r²SCAN run on Fe5TaTi4 in P4/mmm finished: electrons per atom (filled shells, Ti 3d) = 2.9, band centre from the Fermi level (filled shells, Ti 3d) = -2.32 eV, electrons per atom (filled shells, Ta 5d) = 4.1, band centre from the Fermi level (filled shells, Ta 5d) = -2.98 eV, electrons per atom (filled shells, Fe 3d) = 7.0, band centre from the Fermi level (filled shells, Fe 3d) = -2.01 eV
r²SCAN run on CuRhScSi2 in I-4m2 finished: electrons per atom (filled shells, Sc 3d) = 1.9, band centre from the Fermi level (filled shells, Sc 3d) = -2.08 eV, electrons per atom (filled shells, Rh 4d) = 8.5, band centre from the Fermi level (filled shells, Rh 4d) = -3.25 eV, electrons per atom (filled shells, Cu 3d) = 9.7, band centre from the Fermi level (filled shells, Cu 3d) = -3.86 eV
r²SCAN run on ScHfNiCu in F-43m finished: electrons per atom (filled shells, Cu 3d) = 9.6, band centre from the Fermi level (filled shells, Cu 3d) = -3.67 eV
r²SCAN run on Y2H2TeSe in P-3m1 finished: electrons per atom (filled shells, Y 4d) = 2.0, electrons per atom (filled shells, H 1s) = 1.2, band centre from the valence band top (filled shells, H 1s) = -3.22 eV, electrons per atom (filled shells, Te 5s) = 1.6, band centre from the valence band top (filled shells, Te 5s) = -10.55 eV, electrons per atom (filled shells, Te 5p) = 4.5
r²SCAN run on ThLi2GeSe4 in P2/m finished: electrons per atom (filled shells, Se 4p) = 4.7, band centre from the valence band top (filled shells, Se 4p) = -2.45 eV
r²SCAN run on MoCr3Ga2C2 in P3m1 finished: electrons per atom (filled shells, Mo 4d) = 5.1, band centre from the Fermi level (filled shells, Mo 4d) = -3.31 eV, electrons per atom (filled shells, Cr 3d) = 5.0, band centre from the Fermi level (filled shells, Cr 3d) = -2.57 eV, electrons per atom (filled shells, Ga 4s) = 1.1, band centre from the Fermi level (filled shells, Ga 4s) = -6.47 eV
r²SCAN run on Sr2Mn2CuAs2O2 in I-4m2 finished: electrons per atom (filled shells, Mn 3d) = 5.3, band centre from the Fermi level (filled shells, Mn 3d) = -3.36 eV, electrons per atom (filled shells, Cu 3d) = 9.8, band centre from the Fermi level (filled shells, Cu 3d) = -2.89 eV, electrons per atom (filled shells, As 4s) = 1.7, band centre from the Fermi level (filled shells, As 4s) = -11.16 eV
r²SCAN run on MgAg14Sn in P4/mmm finished: electrons per atom (filled shells, Ag 4d) = 9.9, band centre from the Fermi level (filled shells, Ag 4d) = -4.91 eV, electrons per atom (filled shells, Sn 5s) = 1.6, band centre from the Fermi level (filled shells, Sn 5s) = -7.67 eV, electrons per atom (filled shells, Sn 5p) = 3.3, band centre from the Fermi level (filled shells, Sn 5p) = -3.54 eV
r²SCAN run on PtNi3Co3 in P6_3/m finished: electrons per atom (filled shells, Co 3d) = 7.7, band centre from the Fermi level (filled shells, Co 3d) = -2.92 eV, electrons per atom (filled shells, Ni 3d) = 8.8, band centre from the Fermi level (filled shells, Ni 3d) = -2.34 eV, electrons per atom (filled shells, Pt 5d) = 9.0, band centre from the Fermi level (filled shells, Pt 5d) = -4.44 eV
r²SCAN run on Ga2Sc2Y in P4/mbm finished: electrons per atom (filled shells, Y 4d) = 2.1, band centre from the Fermi level (filled shells, Y 4d) = -1.31 eV, electrons per atom (filled shells, Sc 3d) = 1.8, band centre from the Fermi level (filled shells, Sc 3d) = -1.36 eV, electrons per atom (filled shells, Ga 4s) = 1.3, band centre from the Fermi level (filled shells, Ga 4s) = -6.18 eV
r²SCAN run on LaIr2Sn2 in P4/nmm finished: electrons per atom (filled shells, La 5d) = 2.0, band centre from the Fermi level (filled shells, La 5d) = -2.51 eV, electrons per atom (filled shells, La 4f) = 0.2, band centre from the Fermi level (filled shells, La 4f) = -1.71 eV, electrons per atom (filled shells, Ir 5d) = 8.2, band centre from the Fermi level (filled shells, Ir 5d) = -2.58 eV
r²SCAN run on Zn9Mg2La3 in Immm finished: electrons per atom (filled shells, La 5d) = 3.1, band centre from the Fermi level (filled shells, La 5d) = -1.93 eV, electrons per atom (filled shells, La 4f) = 0.2, band centre from the Fermi level (filled shells, La 4f) = -1.24 eV, electrons per atom (filled shells, Zn 3d) = 10, band centre from the Fermi level (filled shells, Zn 3d) = -7.31 eV